compound	symmetry	case	method	result
CoZnSr2O4	P3_121, no. 152	-	PET-OMat, harmonic, on a structure that the potential relaxed and DFT didn't	MLIP ratio of the top to the bottom of the first phonon gap (1 if gapless) 1.24; zero-point energy from a machine-learned potential 46.3 meV per atom; S_vib (298 K, MLIP) 225.6 J/(mol K)
ZnY2GeO6	Pca2_1, no. 29	-	PET-MAD, harmonic, on a structure that the potential relaxed and DFT didn't	MLIP ratio of the top to the bottom of the first phonon gap (1 if gapless) 1; zero-point energy from a machine-learned potential 64.5 meV per atom; S_vib (298 K, MLIP) 195 J/(mol K)
SrHfPtAu2	P21/m	-	PET-MAD, harmonic, on a structure that the potential relaxed and DFT didn't	MLIP ratio of the top to the bottom of the first phonon gap (1 if gapless) 1; zero-point energy from a machine-learned potential 17.6 meV per atom; S_vib (298 K, MLIP) 235.0 J/(mol K)
GaTi5Sb3	P6_3/mcm, no. 193	-	a learned potential, harmonic, on a structure that the potential relaxed and DFT didn't	MLIP ratio of the top to the bottom of the first phonon gap (1 if gapless) 1; zero-point energy from a machine-learned potential 35.2 meV per atom; S_vib (298 K, MLIP) 270.0 J/(mol K)
Cu5Ti	F-43m, no. 216	element: Ti	a learned potential, harmonic, on a structure that the potential relaxed and DFT didn't	MLIP ratio of the top to the bottom of the first phonon gap (1 if gapless) 1.09; zero-point energy from a machine-learned potential 31.6 meV per atom; S_vib (298 K, MLIP) 199.8 J/(mol K); Ti-projected average phonon frequency ⟨ω⟩ (ML potential) 166 1/cm; √⟨u²⟩ per Cartesian direction for Ti at T = 298 K (machine-learned force field) 0.085 Å
GaAuBaSe3	C2/m, no. 12	-	PET-MAD, harmonic, on a structure that the potential relaxed and DFT didn't	MLIP ratio of the top to the bottom of the first phonon gap (1 if gapless) 1.35; zero-point energy from a machine-learned potential 22.8 meV per atom; S_vib (298 K, MLIP) 265.2 J/(mol K)
Be2CdO3	Pca2_1, no. 29	-	PET-MAD, harmonic, on a structure that the potential relaxed and DFT didn't	MLIP ratio of the top to the bottom of the first phonon gap (1 if gapless) 1; zero-point energy from a machine-learned potential 90.0 meV per atom; S_vib (298 K, MLIP) 84.0 J/(mol K)
Sn3Ta3Ti9C8As3	Pm, no. 6	-	a learned potential, harmonic, on a structure that the potential relaxed and DFT didn't	MLIP ratio of the top to the bottom of the first phonon gap (1 if gapless) 1.46; zero-point energy from a machine-learned potential 61.8 meV per atom; S_vib (298 K, MLIP) 577 J/(mol K)
AlLaSiS5	P2_1/c, no. 14	-	PET-MAD, harmonic, on a structure that the potential relaxed and DFT didn't	MLIP ratio of the top to the bottom of the first phonon gap (1 if gapless) 1.02; zero-point energy from a machine-learned potential 46.2 meV per atom; S_vib (298 K, MLIP) 218.4 J/(mol K)
ZnBeS2	Pna21	-	a learned potential, harmonic, on a structure that the potential relaxed and DFT didn't	MLIP ratio of the top to the bottom of the first phonon gap (1 if gapless) 1.24; zero-point energy from a machine-learned potential 58.1 meV per atom; S_vib (298 K, MLIP) 86.4 J/(mol K)
KCuZrSe3	Cmcm	-	a learned potential, harmonic, on a structure that the potential relaxed and DFT didn't	MLIP ratio of the top to the bottom of the first phonon gap (1 if gapless) 1; zero-point energy from a machine-learned potential 25.8 meV per atom; S_vib (298 K, MLIP) 228.6 J/(mol K)
WYBa3As5	P-1, no. 2	-	PET-MAD, harmonic, on a structure that the potential relaxed and DFT didn't	MLIP ratio of the top to the bottom of the first phonon gap (1 if gapless) 1.07; zero-point energy from a machine-learned potential 23.3 meV per atom; S_vib (298 K, MLIP) 421 J/(mol K)
V2AuGe	I4/mmm	-	PET-OMat, harmonic, on a structure that the potential relaxed and DFT didn't	MLIP ratio of the top to the bottom of the first phonon gap (1 if gapless) 1.03; zero-point energy from a machine-learned potential 31.1 meV per atom; S_vib (298 K, MLIP) 134.0 J/(mol K)
PdIn2Se4	P4/mcc	-	PET-MAD, harmonic, on a structure that the potential relaxed and DFT didn't	MLIP ratio of the top to the bottom of the first phonon gap (1 if gapless) 1.16; zero-point energy from a machine-learned potential 25.0 meV per atom; S_vib (298 K, MLIP) 282.1 J/(mol K)
LaSbTe3	Cmcm, no. 63	-	PET-MAD, harmonic, on a structure that the potential relaxed and DFT didn't	MLIP ratio of the top to the bottom of the first phonon gap (1 if gapless) 1; zero-point energy from a machine-learned potential 16.6 meV per atom; S_vib (298 K, MLIP) 241.0 J/(mol K)
OsTeSe	P2_13, no. 198	element: Te	a learned potential, harmonic, on a structure that the potential relaxed and DFT didn't	MLIP ratio of the top to the bottom of the first phonon gap (1 if gapless) 1.12; zero-point energy from a machine-learned potential 33.9 meV per atom; S_vib (298 K, MLIP) 91.2 J/(mol K); Te-projected average phonon frequency ⟨ω⟩ (ML potential) 176 1/cm; √⟨u²⟩ per Cartesian direction for Te at T = 298 K (machine-learned force field) 0.055 Å